First-principles data

cubic BaTe(100) deposited on ferroelectric orthorhombic HfO$_2$(100) was studied in r2SCAN+rVV10, where its work of separation equals 0.86 J/m², its shortest distance across equals 2.80 Å and its interface dipole equals -1.07 eV.
Within r2SCAN+rVV10, trigonal SiTe$_2$(01-11) deposited on rock-salt NaH(100) (remark: this method failed a lab check: work of separation) is found to have a work of separation of 0.165 J/m².